1. KCuSe [P63/mmc]: r2SCAN+D4 volume of the conventional unit cell 142.3 Å³, number of formula units Z 2
2. Sn2(AsO4)(PO4)(OH)2·2H2O [P1]: r²SCAN volume of the conventional unit cell (22 atoms) 225.9 Å³
3. CoNiGeS4 [Cm, No. 8]: MACE-MPA-0 (machine-learned potential) volume of the conventional unit cell (Z = 2) 242.1 Å³, volume per atom 17.30 Å³
4. TiMo5N6 [I4/mmm]: MACE-MPA-0 (machine-learned potential) volume of the conventional unit cell 287.5 Å³, number of atoms in the cell 24, volume per atom 11.98 Å³
5. Rb2SrBeI4Br2 [Cmc21]: r²SCAN volume of the conventional unit cell 1683 Å³, number of formula units Z 4
6. calcium magnesium dioxide (CaMgO2) [R-3m, No. 166]: r²SCAN volume of the conventional unit cell (hexagonal axes) 137.8 Å³, number of atoms in the cell 12, volume per atom 11.48 Å³
7. Zn3O2S [Cmc21, No. 36]: r2SCAN+rVV10 volume of the conventional unit cell (24 atoms) 331.7 Å³
8. AlPSe4 [I222, No. 23]: HSE volume of the conventional unit cell (12 atoms) 414.4 Å³, volume per atom 34.53 Å³